[r²SCAN+rVV10] K3SnAs3 in Cm, monoclinic: g(EF) = 0.12 per eV per atom
[Boltzmann equation in the hybrid HSE06] ThAsH in P-6m2, hexagonal, temperature: 300: average lattice thermal conductivity at 300 K from the Boltzmann transport equation (HSE06) = 26.87 W/(m K), min. principal κL (300 K, BTE, HSE06) = 24.15 W/(m K), ratio of largest to smallest principal lattice thermal conductivity at 300 K from the phonon Boltzmann equation at the HSE06 level = 1.17, average phonon linewidth-to-frequency ratio at 300 K from the Boltzmann transport equation with HSE06 = 0.30 %, off-diagonal share of the lattice thermal conductivity at 300 K in an HSE06 BTE calculation = 0.04 %
[r²SCAN] Dy3Se4 in I-43d, cubic: g(EF) = 0.66 per eV per atom
[r²SCAN with HSE06 band edges] Ruddlesden-Popper Sr2TiO4, nitrogen replacing oxygen (NO), site 4c at 0 0.5 0 (remark: further charges may be stable): number of unpaired electrons per defect of charge +3 = 2, number of unpaired electrons per defect of charge +2 = 1, number of unpaired electrons per defect of charge 0 = 1, number of unpaired electrons per defect of charge -1 = 0.00
[r²SCAN] CuMnHfSe4 in Imma: intraband plasma frequency = 1.76 eV, root-mean-square Fermi velocity = 2.99 ×10⁵ m/s, product of electrical resistivity ρ and carrier mean free path λ = 50.7 ×10⁻¹⁶ Ω m², smallest principal plasma frequency = 1.54 eV, max. plasma freq. = 2.02 eV, figure of merit ρλ along the optimal transport axis = 42.7 ×10⁻¹⁶ Ω m²
[r²SCAN] Y2Sc4S9 in P-3c1, trigonal: formation energy = -2.2 eV atom⁻¹
[GGA-PBEsol] FrMnF3 in Pm-3m, cubic, chromium replacing manganese (CrMn), 1 in 6: computed largest gap near EF = 1.476 eV, computed HOMO-LUMO energy gap ΔEHL = 1.476 eV
[r²SCAN] ZnGa2Se3S in P1, triclinic: refractive index n for polarisation along θ = 74° from z, φ = −74° from x = 2.520, refractive index n for polarisation along θ = 89° from z, φ = 16° from x = 2.528, refractive index n for polarisation along θ = 16° from z, φ = 108° from x = 2.557
[r²SCAN+rVV10] Fm-3m Be2C(111) covered by F-43m CdS(111)A: separation work = 0.60 J/m2, smallest cross-interface atomic separation = 2.54 Å, interface dipole potential step ΔV = 0.31 eV
[r²SCAN+rVV10] CsK2CdBr5 in I4/mcm, tetragonal: 5p orbital population per Cs atom (occupied states) = 6.0, barycentre of the filled part of the Cs 5p band referenced to the valence band edge Ev = -6.88 eV, 3p orbital population per K atom (occupied states) = 6.0, barycentre of the filled part of the K 3p band referenced to the valence band edge Ev = -12.44 eV, 4d orbital population per Cd atom (occupied states) = 10, barycentre of the filled part of the Cd 4d band referenced to the valence band edge Ev = -7.74 eV
[r²SCAN with hybrid band edges] amorphous Al0.5Hf0.5O1.5N0.17 on Si (remark: a learned potential made the glass; this method failed its lab check): conduction-band offset ΔEc (Al0.5Hf0.5O1.5N0.17 minus Si) = 1.439 eV, valence-band offset ΔEv (barrier for holes from Si into Al0.5Hf0.5O1.5N0.17) = 3.192 eV
[r²SCAN+rVV10] C7H15ClN2O4 in P1, triclinic: energy above the convex hull = 457 meV/atom, E_coh = 4.02 eV atom⁻¹, D_calc = 1.60 g/cm^3
[r²SCAN] KWO3 in Pm-3m, cubic: D_calc = 7.45 g/cm^3, E_coh = 5.80 eV atom⁻¹, density of states at the Fermi level = 0.197 per eV per atom
[r²SCAN] NbV2W3Mo6 in Cmmm, orthorhombic: unscreened free-carrier plasma energy ħω_p = 6.54 eV, lowest of the three principal unscreened plasma energies = 6.13 eV, lowest plasmon energy ħω_pl = 10.90 eV, plasmonic quality factor −ε1/ε2 at 633 nm = 0.08, percentage of solar radiation absorbed by an opaque slab = 34 %, daylight transmission at 10 nm thickness = 16 %
[r²SCAN] LaCr2B6 in Immm, orthorhombic (remark: metallic, and in good metals electrons carry most of the heat): Pugh ratio (K/G) = 1.03, longitudinal sound velocity = 8.72 km/s, transverse acoustic velocity = 5.67 km/s, vm = 6.22 km/s, Debye temperature = 868 K, minimal lattice thermal conductivity (k_min) = 2.5 W/(m K)
[r²SCAN with HSE06 band edges] Y3ONS2 in C2/m, monoclinic, oxygen-on-sulfur antisite (OS), site 4i at 0.22 0 0.15: charge-state transition level (+1/0) referenced to the VBM = 0.24 eV, charge-state transition level (+1/0) under the CBM = 2.99 eV
[r²SCAN+rVV10] Sn(100)/TiC(001) (rock salt type): ideal work of separation (W_sep) = 1.56 J/m2, work of adhesion Wad (at most 2γ_metal) = 1.19 J/m2, contact angle = 0 degrees, interfacial spacing d = 2.32 Å
[r²SCAN+rVV10 shifted to the HSE06 gap] SrAg2Te2 in Pnma, orthorhombic: n∞ = 2.99, ε∞ = 8.96, real refractive index (589 nm) = 3.53, birefringence in the long-wavelength limit = 0.128, Δn at 589 nm = 0.922, direct absorption onset at α = 1 μm⁻¹ = 1.49 eV
[r²SCAN] Hf2V3Ni in R-3m, rhombohedral: principal component of the electric field gradient at the hafnium site = -13.6 ×10²¹ V/m², EFG asymmetry (Hf) = 0.00, magnitude of the Hf quadrupole coupling constant = 1108 MHz, highest zero-field quadrupole resonance frequency of the Hf nuclei = 237 MHz, principal component of the electric field gradient at the vanadium site = -2.25 ×10²¹ V/m², EFG asymmetry (V) = 0.26
[r²SCAN] SrPdAu4 in P-6m2, hexagonal, (10-11) surface plane: specific surface energy = 1.0 J/m2
[GGA-PBEsol] Cd5ZnSe3Te3 in P3m1, neutral Se-on-Te antisite (site 1 of 3), 36-atom cell: computed HOMO-LUMO energy gap ΔEHL = 0.182 eV
[r²SCAN] Na3ScSi2O7 in Pnma, orthorhombic: me* (DOS) = 0.59 mₑ, conduction-band effective DOS at 300 K = 1.1e+19 cm⁻³, spacing of the two lowest CBs = 0.60 eV, hole eff. mass = 2.2 mₑ, m*_DOS,h = 3.1 mₑ, 300 K effective density of valence-band states NV = 1.3e+20 cm⁻³
[MACE-MPA-0 (machine-learned potential)] CsNaOsO4 in I-4, tetragonal: formation energy = -1.5 eV atom⁻¹
[r²SCAN] Sr3Cu4Zn2 in C2/m, monoclinic: real dielectric function ε1(633 nm) = -11, optical dielectric constant (imaginary part, 633 nm) = 10
[r²SCAN+U] La4FeGa3O12 in P-1, triclinic: linear pressure coefficient of Eg = -3.6 meV/GPa, computed bandgap volume deformation potential αV = 0.67 eV, fractional change in magnetic moment per fractional change in volume = 0.03, K = 184 GPa
[GGA-PBEsol] MnFePtNi9 in P4mm, tetragonal, -3.6% biaxial strain in the (001) plane, other dimensions held: total magnetic moment per atom = 0.9 μ_B/atom
[r²SCAN+rVV10] Ba3PI2 in C2/m, monoclinic: mean atomic volume = 40 Å^3/atom
[r²SCAN] Y2ZrNi9 in R-3m, rhombohedral: principal component of the electric field gradient at the yttrium site = -1.14 ×10²¹ V/m², EFG asymmetry (Y) = 0.00, principal component of the electric field gradient at the zirconium site = 8.20 ×10²¹ V/m², EFG asymmetry (Zr) = 0.00, magnitude of the Zr quadrupole coupling constant = 34.9 MHz, highest zero-field quadrupole resonance frequency of the Zr nuclei = 10.5 MHz
[HSE] C10H18N4O4S3 in P-1, triclinic: computed E_gap = 5.0 eV
[r²SCAN with HSE06 band edges] stannite Cu2ZnSnSe4, antimony replacing tin (SbSn): charge-state transition level (+1/0) referenced to the VBM = 0.41 eV, charge-state transition level (+1/0) under the CBM = 0.19 eV
[r²SCAN] Cs4As2O7 in C2, monoclinic: energy above the convex hull = 0.0 meV/atom, E_coh = 3.99 eV atom⁻¹, D_calc = 4.64 g/cm^3
[r²SCAN+rVV10] Cs2Ce2MgSe6 in C2/m, monoclinic: principal component of the electric field gradient at the cesium site = -12.0 ×10²¹ V/m², EFG asymmetry (Cs) = 0.02, magnitude of the Cs quadrupole coupling constant = 0.997 MHz, highest zero-field quadrupole resonance frequency of the Cs nuclei = 0.214 MHz, principal component of the electric field gradient at the cerium site = 6.19 ×10²¹ V/m², EFG asymmetry (Ce) = 0.03